Simulation summary

Q: What does r²SCAN+rVV10 give for non-crystalline Zr0.71Ta0.29O2.145 (remark: a learned potential made the glass)?
A: The density is 6.24 g/cm³.

Q: What does r²SCAN+U give for CaMnO6Ru (P312)?
A: The density is 4.45 g/cm³.

Q: What does r²SCAN+rVV10 give for non-crystalline As31Ge16Se53 (remark: a learned potential made the glass)?
A: The density is 4.33 g/cm³.

Task: estimate the DFT (r2SCAN) result for Th3P4-type titanium(IV) nitride (I-43d).
Answer: density 5.18 g/cm³, E_hull (compound itself excluded from the hull) 230 meV/atom and E_coh 6.21 eV per atom

Task: estimate the r²SCAN+rVV10 result for K2Sb3Te6 (C2/m).
Answer: density 4.97 g/cm³, E_hull (compound itself excluded from the hull) 38 meV/atom, E_coh 2.73 eV per atom and D(E_F) 0.45 per eV per atom

Task: estimate the r²SCAN+rVV10 result for Co2Se3Zr (P2_1/m).
Answer: density 5.81 g/cm³, E_hull (compound itself excluded from the hull) 87 meV/atom, E_coh 4.81 eV per atom and D(E_F) 0.28 per eV per atom

Task: estimate the r²SCAN+rVV10 result for 64.8SiO2-23.5MgO-11.7P2O5 glass (mol%) (remark: a learned potential made the glass).
Answer: density 2.47 g/cm³

Experiment gives V2O5 (Pmmn) a density of 3.36 g/cm³ (293 K).
Q: What does r²SCAN+U give for vanadium(V) oxide (Cmcm)?
A: The density is 2.92 g/cm³ and the E_hull (compound itself excluded from the hull) is 42 meV/atom.

Task: estimate the DFT-PBEsol result for WZr3Si3Ge (Pm).
Answer: density 7.694 g/cm³, average nearest-neighbor distance ⟨d_NN⟩ 2.558 Å, lattice parameter a 5.178 Å, b-axis length 3.749 Å, unit-cell parameter c 7.298 Å and conventional unit-cell parameter β 110.6 degrees

Task: estimate the DFT (r2SCAN) result for As3Cu2SrTa (C2).
Answer: density 6.49 g/cm³, E_hull (compound itself excluded from the hull) 67 meV/atom and E_coh 4.30 eV per atom

Q: What does r²SCAN+rVV10 give for BiCs5O3W (Cmc2_1)?
A: The density is 4.41 g/cm³, the E_hull (compound itself excluded from the hull) is 172 meV/atom, the E_coh is 3.66 eV per atom and the D(E_F) is 0.24 per eV per atom.

Task: estimate the DFT (r2SCAN) result for AlMoW4 (P4/mmm).
Answer: density 15.19 g/cm³, average nearest-neighbor distance ⟨d_NN⟩ 2.723 Å, lattice parameter a 3.221 Å, unit-cell parameter c 9.046 Å and mean distance between the tungsten site and the 14 closest atoms 2.911 Å

Q: What does DFT-PBEsol give for NiPtTi (Imma) (under an applied pressure of 4.5 GPa)?
A: The density is 12.28 g/cm³, the average nearest-neighbor distance ⟨d_NN⟩ is 2.417 Å and the mean distance between the titanium site and the 6 closest atoms is 2.509 Å.

Q: What does DFT (r2SCAN) give for TaWSi2As2 (P4mm)?
A: The density is 10.05 g/cm³, the average nearest-neighbor distance ⟨d_NN⟩ is 2.588 Å, the lattice parameter a is 3.493 Å, the unit-cell parameter c is 7.727 Å and the mean distance between the tungsten site and the 9 closest atoms is 2.650 Å.

Task: estimate the r²SCAN+U result for LiFe2InGa2O8 (P2/m).
Answer: density 5.21 g/cm³

Q: What does r²SCAN+rVV10 give for bismuth pyrostannate (P4_12_12)?
A: The density is 8.44 g/cm³, the E_hull (compound itself excluded from the hull) is 11 meV/atom and the E_coh is 4.57 eV per atom.